## orthorhombic Ag₂TeS (Cmc2₁)
r2SCAN+rVV10 results
distance to the convex hull: 70 meV/atom
cohesive energy (E_coh): 2.99 eV per atom
density of states at the Fermi level: 0.11 per eV per atom
unenhanced Sommerfeld coefficient γ: 1.00 mJ/(mol K²)
mass density: 6.43 g/cm³
DFT+SOC formation energy: -0.009 eV per atom